Computed values

1. InAlPSb (Cm): r²SCAN volume of the unit cell (16 atoms) 435.0 Å³, volume per atom 27.19 Å³
2. 3C-gallium(III) phosphide: PET-MAD-S 1.6 (machine-learned potential) volume of the unit cell (Z = 4) 161.8 Å³
3. orthorhombic Fe1 Ge2 Mn2 N2 V3 (Fmm2): PBEsol (remark: doubtful) volume of the unit cell (Z = 4) 445.7 Å³
4. tetragonal Hf3 O10 Ti2 (I4/mmm): MACE-MPA-0 (machine-learned potential) volume of the unit cell 309.5 Å³, number of formula units Z 2